Computed values

Q: What does the study of adsorption in HSE06 (starting from r2SCAN's structures) give for a (101)-oriented surface of Ir1 Si1 Zr1 (space group Pnma)?
A: The adsorption energy of H by HSE06 is -1.039 eV.